When orthorhombic InAm₂SbO₇ (#74) is calculated with r2SCAN, the m*h,b is 1.2 mₑ, the hole eff. mass (c direction) is 5.3 mₑ and the hole effective mass along the a axis is 10 mₑ.
We ran r2SCAN on monoclinic CeO(SeO₄) (#15) and found that its hole eff. mass (c direction) is 0.57 mₑ.
When monoclinic AgSbSe₂ (#15) is calculated with r2SCAN+rVV10, the effective mass of holes at 27° to the ab-plane normal is 0.25 mₑ, the m*h,b is 0.33 mₑ and the effective mass of holes in the [101̄] direction is 0.48 mₑ.
We ran r2SCAN+U on triclinic MgCoP₂O₇ (#2) and found that its hole mass 19° off the a-axis is 16 mₑ and its hole mass along an axis tilted 22° from [011̄] is 36 mₑ.